Computed values

tetragonal VZnGa2 (space group I-4m2) / r²SCAN / energy above hull 87 meV/atom / cohesive energy 3.11 eV/atom / states at Fermi level 0.34 per eV per atom / unenhanced Sommerfeld coefficient 3.20 mJ/(mol K²) / density 7.37 g/cm³
Ac4N3 (space group R-3m) / r2SCAN+rVV10 / energy above hull 0.0 meV/atom / cohesive energy 5.41 eV/atom / states at Fermi level 0.39 per eV per atom / unenhanced Sommerfeld coefficient 6.44 mJ/(mol K²) / density 9.16 g/cm³ / formation energy with spin-orbit coupling -1.168 eV/atom
tetragonal La2Pt3AgSi4 (space group P-4m2) / r²SCAN / energy above hull 10 meV/atom / cohesive energy 5.67 eV/atom / states at Fermi level 0.41 per eV per atom / unenhanced Sommerfeld coefficient 9.7 mJ/(mol K²) / density 9.66 g/cm³ / formation energy with spin-orbit coupling -1.019 eV/atom
orthorhombic Fe2CoB2 (space group Immm) / r²SCAN / energy above hull 89 meV/atom / cohesive energy 5.46 eV/atom / states at Fermi level 0.68 per eV per atom / unenhanced Sommerfeld coefficient 8.00 mJ/(mol K²) / density 7.36 g/cm³
Sr2MgAu3As4 (space group P-4m2) / r²SCAN / energy above hull 107 meV/atom / cohesive energy 3.39 eV/atom / states at Fermi level 0.14 per eV per atom / unenhanced Sommerfeld coefficient 3.4 mJ/(mol K²) / density 8.09 g/cm³ / formation energy with spin-orbit coupling -0.689 eV/atom
YbFe4Sb12 skutterudite / r²SCAN / energy above hull 53 meV/atom / cohesive energy 3.09 eV/atom / states at Fermi level 0.33 per eV per atom / unenhanced Sommerfeld coefficient 13.1 mJ/(mol K²) / density 7.96 g/cm³ / formation energy with spin-orbit coupling -0.076 eV/atom [experiment: Sommerfeld coefficient = 75 mJ/(mol K²) (filled skutterudite, polycrystal, fit between 5 and 15 K, rises at lower temperature, specific heat)]
Zr3CoAl3Ge2 (space group P-62m) / r²SCAN / energy above hull 22 meV/atom / cohesive energy 5.17 eV/atom / states at Fermi level 0.38 per eV per atom / unenhanced Sommerfeld coefficient 8.19 mJ/(mol K²) / density 6.10 g/cm³
HfAsS (space group Immm) / r²SCAN / energy above hull 0.0 meV/atom / cohesive energy 5.40 eV/atom / states at Fermi level 0.17 per eV per atom / unenhanced Sommerfeld coefficient 1.20 mJ/(mol K²) / density 8.36 g/cm³ / formation energy with spin-orbit coupling -1.339 eV/atom
monoclinic K2U2HfSe6 (space group C2/m) / r2SCAN+rVV10 / energy above hull 20 meV/atom / cohesive energy 4.93 eV/atom / states at Fermi level 0.05 per eV per atom / unenhanced Sommerfeld coefficient 1.2 mJ/(mol K²) / density 5.94 g/cm³ / formation energy with spin-orbit coupling -1.574 eV/atom
Am2O2(SO4) (space group C2/c) / r²SCAN / energy above hull 0.0 meV/atom / cohesive energy 5.33 eV/atom / states at Fermi level 0.12 per eV per atom / unenhanced Sommerfeld coefficient 2.61 mJ/(mol K²) / density 8.80 g/cm³ / formation energy with spin-orbit coupling -2.629 eV/atom
Ti6Co2Pt (space group Immm) / r²SCAN / energy above hull 116 meV/atom / cohesive energy 5.18 eV/atom / states at Fermi level 0.88 per eV per atom / unenhanced Sommerfeld coefficient 18.63 mJ/(mol K²) / density 7.25 g/cm³ / formation energy with spin-orbit coupling -0.376 eV/atom
triclinic La5Ga4SnSb10 (space group P1) / r2SCAN+rVV10 / energy above hull 17 meV/atom / cohesive energy 4.06 eV/atom / states at Fermi level 0.14 per eV per atom / unenhanced Sommerfeld coefficient 6.6 mJ/(mol K²) / density 6.85 g/cm³ / formation energy with spin-orbit coupling -0.832 eV/atom [experiment: LaGa0.80Sn0.20Sb2 (alloy, SmGaSb2 type, C2221): density = 6.942 g/cm³ (X-ray density)]
orthorhombic Ho3Tl5 (space group Cmcm) / r²SCAN (remark: 4f levels left out) / energy above hull 0.0 meV/atom / states at Fermi level 0.48 per eV per atom / unenhanced Sommerfeld coefficient 9.04 mJ/(mol K²) / density 12.05 g/cm³ / formation energy with spin-orbit coupling -0.428 eV/atom
Ag2Zn (space group P-62m) / r²SCAN / energy above hull 0.0 meV/atom / cohesive energy 2.45 eV/atom / states at Fermi level 0.26 per eV per atom / unenhanced Sommerfeld coefficient 1.83 mJ/(mol K²) / density 9.64 g/cm³
Ca3Ni8Zn (space group R3m) / r²SCAN / energy above hull 45 meV/atom / cohesive energy 3.86 eV/atom / states at Fermi level 0.69 per eV per atom / unenhanced Sommerfeld coefficient 19.4 mJ/(mol K²) / density 6.39 g/cm³
hexagonal Sc3Mg2Ni3 (space group P6_3/mcm) / r²SCAN / energy above hull 76 meV/atom / cohesive energy 3.96 eV/atom / states at Fermi level 0.80 per eV per atom / unenhanced Sommerfeld coefficient 15.04 mJ/(mol K²) / density 4.33 g/cm³
orthorhombic PbO2 (plumbic oxide) (space group Pnma) / r²SCAN / energy above hull 65 meV/atom / cohesive energy 3.73 eV/atom / states at Fermi level 0.015 per eV per atom / unenhanced Sommerfeld coefficient 0.12 mJ/(mol K²) / density 9.93 g/cm³ / formation energy with spin-orbit coupling -0.813 eV/atom [experiment: PbO2 (P42/mnm): cohesive energy = 970.7 kJ/mol (298.15 K, atomisation enthalpy at 298 K), density = 9.3 g/cm³ (specific gravity); PbO2 (tetragonal, P42/mnm): formation enthalpy = -276.6 kJ/mol (293 K)]
Ag14Mn2Se9 (space group P-3) / r²SCAN / energy above hull 47 meV/atom / cohesive energy 2.99 eV/atom / states at Fermi level 0.008 per eV per atom / unenhanced Sommerfeld coefficient 0.47 mJ/(mol K²) / density 6.87 g/cm³
monoclinic CsCuMnSe3 (space group P2_1/m) / r2SCAN+rVV10 / energy above hull 33 meV/atom / cohesive energy 3.55 eV/atom / states at Fermi level 0.50 per eV per atom / unenhanced Sommerfeld coefficient 7.08 mJ/(mol K²) / density 5.36 g/cm³
monoclinic La4SiAsSe2 (space group P2/m) / r2SCAN+rVV10 / energy above hull 8 meV/atom / cohesive energy 5.62 eV/atom / states at Fermi level 0.27 per eV per atom / unenhanced Sommerfeld coefficient 5.12 mJ/(mol K²) / density 5.80 g/cm³
orthorhombic Mg2Ru5P3 (space group Cmc2_1) / r²SCAN / energy above hull 41 meV/atom / cohesive energy 5.04 eV/atom / states at Fermi level 0.37 per eV per atom / unenhanced Sommerfeld coefficient 8.7 mJ/(mol K²) / density 7.80 g/cm³
hexagonal SrCa11 (space group P6/mmm) / r²SCAN / energy above hull 31 meV/atom / cohesive energy 2.03 eV/atom / states at Fermi level 0.92 per eV per atom / unenhanced Sommerfeld coefficient 25.9 mJ/(mol K²) / density 1.64 g/cm³
Mg4NiBi2 (space group I4/mcm) / r²SCAN / energy above hull 127 meV/atom / cohesive energy 2.44 eV/atom / states at Fermi level 0.44 per eV per atom / unenhanced Sommerfeld coefficient 7.21 mJ/(mol K²) / density 6.13 g/cm³ / formation energy with spin-orbit coupling -0.155 eV/atom
tetragonal Y5Ir4Pd (space group P4/mmm) / r²SCAN / energy above hull 6 meV/atom / cohesive energy 6.20 eV/atom / states at Fermi level 0.35 per eV per atom / unenhanced Sommerfeld coefficient 8.2 mJ/(mol K²) / density 10.84 g/cm³ / formation energy with spin-orbit coupling -0.860 eV/atom
CaNiRhGe2 (space group I-4m2) / r²SCAN / energy above hull 39 meV/atom / cohesive energy 4.66 eV/atom / states at Fermi level 0.55 per eV per atom / unenhanced Sommerfeld coefficient 6.45 mJ/(mol K²) / density 6.73 g/cm³
rhombohedral Fe3SnGe (space group R-3m) / r²SCAN / energy above hull 66 meV/atom / cohesive energy 4.22 eV/atom / states at Fermi level 0.62 per eV per atom / unenhanced Sommerfeld coefficient 7.30 mJ/(mol K²) / density 7.79 g/cm³ / formation energy with spin-orbit coupling 0.006 eV/atom
V2IrPt8 (space group C2/m) / r²SCAN / energy above hull 85 meV/atom / cohesive energy 5.96 eV/atom / states at Fermi level 0.93 per eV per atom / unenhanced Sommerfeld coefficient 24.2 mJ/(mol K²) / density 18.92 g/cm³ / formation energy with spin-orbit coupling -0.322 eV/atom
tetragonal Sc2NiRu (space group P4/mmm) / r²SCAN / energy above hull 11 meV/atom / cohesive energy 5.32 eV/atom / states at Fermi level 0.37 per eV per atom / unenhanced Sommerfeld coefficient 3.44 mJ/(mol K²) / density 6.51 g/cm³
tetragonal Sr2ZnIn7 (space group P-4m2) / r²SCAN / energy above hull 26 meV/atom / cohesive energy 2.57 eV/atom / states at Fermi level 0.26 per eV per atom / unenhanced Sommerfeld coefficient 6.1 mJ/(mol K²) / density 6.25 g/cm³
orthorhombic Sc2HfZr2 (space group Cmcm) / r²SCAN / energy above hull 93 meV/atom / cohesive energy 5.08 eV/atom / states at Fermi level 1.44 per eV per atom / unenhanced Sommerfeld coefficient 16.95 mJ/(mol K²) / density 6.34 g/cm³ / formation energy with spin-orbit coupling 0.072 eV/atom
MoGa3 (space group C2/m) / r²SCAN / energy above hull 38 meV/atom / cohesive energy 3.68 eV/atom / states at Fermi level 0.03 per eV per atom / unenhanced Sommerfeld coefficient 0.28 mJ/(mol K²) / density 8.37 g/cm³
monoclinic Au5Zn2Al2 (space group C2/m) / r²SCAN / energy above hull 46 meV/atom / cohesive energy 3.29 eV/atom / states at Fermi level 0.26 per eV per atom / unenhanced Sommerfeld coefficient 5.49 mJ/(mol K²) / density 12.92 g/cm³ / formation energy with spin-orbit coupling -0.271 eV/atom